Within HSE06, CaBiO(PO4) [P21/c] is found to have a calculated lowest direct bandgap of 4.30 eV.
cubic Na2PtH6 [Fm-3m, cubic] was studied in AFQMC on cohesion (with the RPA's size correction), where its AFQMC cohesive energy equals 2.89 eV per atom and its fraction of the cohesive energy due to electron correlation equals 34 %.